[DFT-HSE06] Cu2SiTe3 (P42/mnm): magnetic moment per formula unit = 0.00 μB
[DFT-r2SCAN] BaSrCr2O6 (Fm-3m): magnetic moment per formula unit = 0.00 μB